* GaSi2As in R3m, no. 160: r²SCAN conventional cell volume (hexagonal axes, 48 atoms) 1027 Å³
* BaCaPBr in R-3m, no. 166: r²SCAN volume of the conventional unit cell (hexagonal axes) 819.1 Å³, number of atoms in the cell 24
* CaGeO3 perovskite in Pnma, no. 62: r²SCAN unit cell volume 208.0 Å³, number of atoms in the cell 20
* SnPb5Te6 in P-31m, no. 162: PET-OMat-S (machine-learned potential) volume of the conventional unit cell (Z = 1) 427.6 Å³
* hexagonal CdS: SCAN volume of the unit cell 101.1 Å³, number of atoms in the cell 4
* Y4SbS3 in I4/mmm, no. 139: r²SCAN cell volume 376.0 Å³, number of atoms in the cell 16
* Sr3Ga8 in Immm, no. 71: r²SCAN unit cell volume (Z = 2) 513.3 Å³, volume per atom 23.33 Å³
* Sc4In2O in I4/mmm, no. 139: PBEsol volume of the conventional unit cell (Z = 2) 278.1 Å³
* La3GaSe6 in Cmc2_1, no. 36: HSE06 unit cell volume 1184 Å³, number of formula units Z 4, volume per atom 29.60 Å³
* Ba2HfTiO6 in Fm-3m, no. 225: PBEsol unit cell volume 537.9 Å³, number of formula units Z 4
* CdP2 in I4_122, no. 98: r²SCAN conventional cell volume 269.1 Å³, number of formula units Z 4
* KEuGeS4 in P2_1, no. 4: PBE+D3 volume of the conventional unit cell 351.8 Å³, number of atoms in the cell 14
* SmAu2Si2 in I4/mmm, no. 139: r²SCAN cell volume V (10 atoms) 187.0 Å³
* Nb7Ni6 in R-3m, no. 166: r²SCAN conventional cell volume (hexagonal axes) 557.3 Å³, number of formula units Z 3
* Ba3O in Cmme, no. 67: r²SCAN unit cell volume (Z = 4) 888.8 Å³
* HfWN2 in P-6m2, no. 187: SevenNet-0 (machine-learned potential) unit cell volume 41.33 Å³, number of atoms in the cell 4, volume per atom 10.33 Å³
* Zn4SO3 in P-43m, no. 215: PBEsol cell volume 106.9 Å³, number of atoms in the cell 8
* La5ON4 in I4/m, no. 87: PBEsol volume of the unit cell (Z = 2) 355.6 Å³
* RbCoGe2O6 in P-31m: r2SCAN+rVV10 cell volume (Z = 1) 139.6 Å³
* BeCdZn2TeSe3 in Pm: PBEsol unit cell volume (16 atoms) 377.2 Å³
* Sn4Si in P3: r²SCAN cell volume V 2230 Å³, number of formula units Z 14
* Mn2CoPd in P4/mmm, no. 123: PBEsol unit cell volume (Z = 1) 51.31 Å³
* Ag3ScCl6 in R-3: r²SCAN conventional cell volume (hexagonal axes, 30 atoms) 708.9 Å³, volume per atom 23.63 Å³
* Pb2Ge3Se5 in R-3m, no. 166: r2SCAN+rVV10 unit cell volume (hexagonal axes) 737.6 Å³, number of atoms in the cell 30, volume per atom 24.59 Å³
* Zr4Ni4Si3Ge in Pm, no. 6: r2SCAN+rVV10 unit-cell volume 178.9 Å³, number of formula units Z 1, volume per atom 14.91 Å³
* Ga4P3As in P-4m2, no. 115: GFN1-xTB (tight binding) conventional cell volume (8 atoms) 182.8 Å³
* CeCu2BiO2Se2 in P4mm, no. 99: r²SCAN unit cell volume 140.0 Å³, number of atoms in the cell 8, volume per atom 17.51 Å³
* CsBaSr2Ge4 in Cmm2, no. 35: r²SCAN unit cell volume (64 atoms) 2278 Å³, volume per atom 35.59 Å³
* Sc2O3 in Pbcn: r²SCAN volume of the conventional unit cell (Z = 4) 227.9 Å³, volume per atom 11.40 Å³
* AuPd2AgSn2 in P3m1, no. 156: rMS-RPBEl cell volume 107.0 Å³, number of formula units Z 1
* ScRhGa in Pnma, no. 62: SevenNet-l3i5 (machine-learned potential) unit cell volume 206.4 Å³, number of atoms in the cell 12, volume per atom 17.20 Å³
* Cd4ZnFe2O7 in C2/m, no. 12: r2SCAN+U conventional cell volume 331.8 Å³, number of formula units Z 2